Calculated properties

| formula | symmetry | theory | intraband plasma frequency [eV] |
|---|---|---|---|
| ZnGa5O8 | F-43m | r2SCAN, from the optical spectrum | 2.99 |
| TlCdO2 | P4/mmm | r2SCAN, from the optical spectrum | 4.41 |